First-principles data

crystal; symmetry; system; method; result
Fe2 Ge1; Pbcm; -; r2SCAN; "D_calc 8.05 g/cc; E_hull (compound itself excluded from the hull) 110 meV atom⁻¹; cohesion energy 4.36 eV per atom; DOS(EF) 0.64 per eV per atom"
B2 C1 N1 Na1; Pmma; -; HSE06; computed minimum direct band gap 2.68 eV
Ru; Fm-3m; (001) surface, 15.2 Å film; PET-OMat-S (machine-learned potential); surface energy γ 2.93 J/m2
F7 K2 Mn2 Rb1; I4/mmm; -; PBEsol+DMFT at 600 K, paramagnetic; "largest instantaneous local magnetic moment along one axis from DMFT 4.92 Bohr magnetons; largest screened local moment along one axis from paramagnetic DMFT 4.9 Bohr magnetons; PM-phase electronic gap within DMFT 6.0 eV"